DFT results

Calculations on Ag2HgSiSe3Te (space group Cm) with PET-MAD-S 1.6 (machine-learned potential) yield a cell volume per atom of 27 Å3/atom. With rev-vdW-DF2, we obtain for rhombohedral LaZnGeI (space group R-3m) (biaxial ε∥ = +3.6%, (0001) plane) a cell volume per atom of 30 Å3/atom. Calculations on trigonal MgHgTe2 (space group P3m1) (pressure: 1 GPa) with r2SCAN meta-GGA yield a cell volume per atom of 34 Å3/atom. With DFT-LDA, we obtain for trigonal Mg2TaO3 (space group P-3m1) a cell volume per atom of 9 Å3/atom. With r2SCAN meta-GGA, we obtain for hexagonal Re3OsN (space group P6_3mc) a cell volume per atom of 13 Å3/atom. With r2SCAN meta-GGA, we obtain for tetragonal Tl3Cd2F7 (space group I4/mmm) a cell volume per atom of 18 Å3/atom. Calculations on trigonal AgMgRhF6 (space group P-31c) with r2SCAN meta-GGA yield a cell volume per atom of 14 Å3/atom. Calculations on cubic Cs2InBiI6 (space group Fm-3m) (biaxial ε∥ = -1.5%, (111) plane) with HSE06 hybrid DFT yield a cell volume per atom of 50 Å3/atom. Calculations on tetragonal Cs4Np3O10 (space group I4/mmm) with r2SCAN meta-GGA yield a cell volume per atom of 18 Å3/atom. Calculations on Ti4TaBi (space group P-1) with r2SCAN meta-GGA yield a cell volume per atom of 19 Å3/atom. Calculations on L21 TaCo2Al with HSE06 hybrid DFT yield a cell volume per atom of 13 Å3/atom. With r2SCAN meta-GGA, we obtain for NbMnRuGe (space group F-43m) a cell volume per atom of 14 Å3/atom. Calculations on ZrPdAg (space group P63/mmc) with r2SCAN meta-GGA yield a cell volume per atom of 18 Å3/atom. With r2SCAN meta-GGA, we obtain for tetragonal TiCu3S4 (space group I-42m) a cell volume per atom of 18 Å3/atom. With r2SCAN meta-GGA, we obtain for orthorhombic NiCu2 (space group Cmcm) a cell volume per atom of 11 Å3/atom. With HSE06 hybrid DFT, we obtain for tetragonal AgHg2AlSe4 (space group I-4) a cell volume per atom of 27 Å3/atom. With GGA-PBEsol, we obtain for monoclinic Li2LaBiSeS3 (space group Pm) a cell volume per atom of 22 Å3/atom. Calculations on orthorhombic Sr2BiSbS5 (space group Cmc2_1) with r2SCAN+rVV10 yield a cell volume per atom of 26 Å3/atom. Calculations on tetragonal Tl2GaGe2Si2BO12 (space group I-4) with r2SCAN meta-GGA yield a cell volume per atom of 14 Å3/atom. Calculations on orthorhombic RbCa2Cl5 (space group Immm) (pressure: 4.5 GPa) with r2SCAN+D3(BJ) yield a cell volume per atom of 24 Å3/atom. With optB86b-vdW, we obtain for trigonal K2CdSnBi2 (space group P3m1) a cell volume per atom of 40 Å3/atom. With r2SCAN+rVV10, we obtain for SnSi (space group F-43m) a cell volume per atom of 27 Å3/atom. With r2SCAN meta-GGA, we obtain for orthorhombic Zr2FeRh (space group Cmmm) a cell volume per atom of 17 Å3/atom. With GGA-PBEsol, we obtain for monoclinic Y5Si (space group C2/m) a cell volume per atom of 29 Å3/atom.